Computed values

Crystal, Symmetry, Case, Method, Remark, Result, measured
Fd-3m Fe3O4(110) on F-43m InP(110), -, -, r²SCAN+rVV10, this method failed a lab check: work of separation, work of separation per unit area 1.09 J/m^2, -
Na3Ba3Sb2Bi, P-62m, +2.4% shear strain between [11-20] and [0001], MVS, -, CBM effective mass 0.35 m₀, -
rhombohedral ordered GeTe₀.₇₅Se₀.₂₅, R3m, -, r²SCAN+SOC, "The undoped crystal's own electrons and holes change the coefficient by 10 μV/K or more up to 10¹⁹ per cm³ at 600 K and up to 10²⁰ at 900 K, and the second set's often at heavier doping and lower temperature too. Those values hang on the gap, and on giving electrons and holes the same relaxation time. r2SCAN usually makes a gap too narrow. HSE06 gives these bands a gap of 0.42 eV", ratio of electrical conductivity to relaxation time at 300 K without doping 0.016 ×10¹⁸ per Ω m s; ratio of electrical conductivity to relaxation time at 600 K without doping 0.64 ×10¹⁸ per Ω m s; ratio of electrical conductivity to relaxation time at 900 K without doping 2.7 ×10¹⁸ per Ω m s, -
skutterudite CeRu₄Sb₁₂, -, -, DFT (r2SCAN), -, number of electrons in occupied 5s states per Sb atom 1.6; centroid of the occupied Sb 5s PDOS (EF = 0) -9.13 eV; number of electrons in occupied 5p states per Sb atom 3.2; centroid of the occupied Sb 5p PDOS (EF = 0) -2.85 eV, -
triclinic Na₂S₂O₇, P1̄, -, GLLB-SC, -, "calculated ΔEg (smallest vertical gap minus band gap, GLLB-SC) 0.09 eV", -
rhombohedral PtS₂, R3̄m, conduction electrons, HSE06+SOC, -, thermopower at 600 K for a doping level of 1e+18 cm⁻³ -695 μV/K; thermopower at 600 K for a doping level of 1e+19 cm⁻³ -497 μV/K; thermopower at 600 K for a doping level of 1e+20 cm⁻³ -303 μV/K; thermopower at 600 K for a doping level of 1e+21 cm⁻³ -133 μV/K, -
KEuPSe4, Pnma, -, r²SCAN+rVV10, -, effective mass of electrons along the crystallographic b axis 0.42 m₀; effective electron mass in the c direction 1.1 m₀, -
inverse perovskite Sc₃InN, -, -, DFT (PBEsol), -, bulk modulus K 115 GPa, -
orthorhombic Sn₅Ge₂Pb₃, Imm2, -, MACE-MPA-0 (machine-learned potential), -, lowest Γ-point phonon frequency excluding acoustic modes (imaginary reported as negative) 12.94 cm-1, -
tetragonal Ag₃SbO₄, P4₁22, -, r²SCAN+SOC, "The undoped crystal's own electrons and holes change the coefficient by 10 μV/K or more up to 10¹⁹ per cm³ at 300 K, up to 10²⁰ at 600 K and up to 10²¹ at 900 K, and the second set's often at heavier doping and lower temperature too. Those values, of which some even have their sign reversed, hang on the gap, and on giving electrons and holes the same relaxation time. r2SCAN usually makes a gap too narrow. HSE06 gives these bands a gap of 1.04 eV", ratio of electrical conductivity to relaxation time at 300 K without doping 0.031 ×10¹⁸ per Ω m s; ratio of electrical conductivity to relaxation time at 600 K without doping 0.80 ×10¹⁸ per Ω m s; ratio of electrical conductivity to relaxation time at 900 K without doping 2.8 ×10¹⁸ per Ω m s, -
cubic Ba₂CaRuO₆, Fm3̄m, -, DFT (r2SCAN), -, ε2 at 3 eV excluding the intraband (Drude) term 4.3; ε2 at 5 eV excluding the intraband (Drude) term 0.09, -
corundum-type Ti₂O₃, R3̄c, -, r²SCANh, -, formation energy from the elements -3.21 eV/atom, "formation enthalpy -1520.8 kJ/mol (s-A (low-temperature), 298 K)"
paraguanajuatite (Bi₂Se₃), -, (0001) slab, the study of adsorption in HSE06 (starting from r²SCAN's structures), -, H₂O adsorption energy (HSE06) -0.05 eV, -
A15 Ti₃Ir, -, -, "r²SCAN, from the optical spectrum", -, Drude plasma frequency 3.28 eV, -
melt-quenched amorphous WCo (atomic ratio W:Co = 61:39), -, -, DFT (r2SCAN), a learned potential made the glass, density (d) 16.010 g/cm^3; average CN 12.633; mean bond length ⟨d⟩ 2.725 Å; formation energy relative to the pure elements 0.323 eV/atom, -
tetragonal WO₃ (001) grown on tetragonal Sr₂TiO₄ (001), -, -, r²SCAN+rVV10, -, work of separation per unit area 0.437 J/m^2; smallest cross-interface atomic separation 2.62 Å; interface dipole (ID) 1.43 eV, -
monoclinic CrIBr₂, C2, AFM stacking of FM (100) layers, rVV10, -, highest spin moment of any atom 2.861 μ_B; ΔE vs. ferromagnetic start 11.42 meV per Cr atom, -
trigonal SrErInBr₆, P3̄1c, -, hybrid DFT (HSE06), 4f levels left out, calculated minimum vertical gap between the valence and conduction bands 4.06 eV, -
monoclinic Fe₂IrRh₃Pt₃, Cm, -, DFT (PBEsol), not the ground state, mean nearest-neighbour (NN) distance of iridium for a coordination number of 12 2.674 Å; mean nearest-neighbour (NN) distance of rhodium for a coordination number of 12 2.687 Å, -
rhombohedral Li₃Cr₃GeO₈, R3̄m, -, r²SCAN+U, -, distance to the convex hull 22 meV/atom; theoretical density 4.45 g/cm^3, -
monoclinic Ti₇Mn₂, C2/m, -, DFT (r2SCAN), -, "a-axis lattice constant 10.07 Å; unit cell dimension b 3.040 Å; c 9.599 Å; theoretical density 5.315 g/cm^3; average distance from each atom to its closest neighbor 2.526 Å; ∠(a, c) of the conventional cell 109.0 °", -
orthorhombic DyMnGe, Pnma, -, DFT (r2SCAN), -, unscreened plasma frequency 1.95 eV; RMS Fermi velocity 1.80 ×10⁵ m/s; λ × ρ0 25.0 ×10⁻¹⁶ Ω m²; smallest intraband plasma frequency 1.86 eV; maximum plasma frequency 2.03 eV; resistivity–mean free path product along the best axis 23.4 ×10⁻¹⁶ Ω m², -
orthorhombic TmNiGe₃, Cmmm, -, DFT (r2SCAN), -, modulus of rigidity (G) 63 GPa, -
monoclinic C₆H₁₈N₄O₄, P2₁/c, -, r²SCAN+rVV10, -, elastic stiffness constant C44 3.7 GPa; elastic stiffness constant C55 7.6 GPa; elastic stiffness constant C66 3.7 GPa; elastic stiffness constant C15 -5.9 GPa; elastic stiffness constant C25 -1.3 GPa; elastic stiffness constant C35 -2.7 GPa, -
monoclinic Hf₂ZrZn₃Al₆, C2/m, -, DFT (PBEsol), -, bulk modulus K 114 GPa, -
Ba2MgSi2O7, C2/c, -, DFT (r2SCAN), -, electric field gradient Vzz at Ba -5.53 ×10²¹ V/m²; Ba quadrupolar asymmetry parameter ηQ 0.81; absolute value of eQV_zz/h at the barium nucleus 31.5 MHz; max. NQR freq. (Ba) 17.4 MHz; electric field gradient Vzz at Mg -1.36 ×10²¹ V/m²; Mg quadrupolar asymmetry parameter ηQ 0.58, -
ZrGe on Ge(110), -, -, r²SCAN with HSE06 band edges, -, Schottky barrier Φn 0.638 eV; Schottky barrier Φp 0.0147 eV, -
La2CoAlO6, R-3, "(11-20) surface, 5.4 Å film", DFT (PBEsol), doubtful, surface energy σ 1.26 J/m^2, -
tetragonal Sc₂TiN₃, I4/mmm, "double counting: following, bands: r2scan, kelvin: 600, wavelength: 633", "r²SCAN+DMFT at 600 K with no U on the anions, paramagnetic", -, "first plasmon energy from dynamical mean-field theory, for the best-conducting or mean polarisation 1.73 eV", -
rhombohedral BaSr₃In₅Ga₃Ge₁₅, R3, -, r²SCAN+rVV10, -, net magnetization 0.00 μ_B/atom, -
monoclinic Rb₃AuTe, P2₁/m, -, r²SCAN+rVV10, -, number of electrons in occupied 4p states per Rb atom 6.0; Rb 4p-band center vs. VBM (occupied states) -12.22 eV; number of electrons in occupied 5d states per Au atom 9.9; Au 5d-band center vs. VBM (occupied states) -3.29 eV; number of electrons in occupied 5s states per Te atom 1.8; Te 5s-band center vs. VBM (occupied states) -10.00 eV, -
G-phase Ti₆Ni₇Al₁₆, -, -, DFT (r2SCAN), -, DOS at EF 0.35 per eV per atom, -